amorphous Sn68In18W8Zn6 oxide; r2SCAN+rVV10 (remark: a learned potential made the glass); harmonic specific heat at 500 K 0.431 kJ/(kg K); harmonic specific heat at 600 K 0.446 kJ/(kg K)
GaSnAsO₆ in P-31c; r2SCAN meta-GGA; bulk modulus K 222 GPa
LiNi₂P₂ in I4/mmm; SG4; lowest q = 0 optical phonon frequency ν_opt (minus sign if imaginary) 169.6 cm-1
BaMg₂Bi₂(0001) on cubic cadmium selenide (110); r2SCAN+rVV10; ideal work of separation 0.705 J/m2; minimum interfacial distance 2.52 Å; interfacial dipole shift -1.20 eV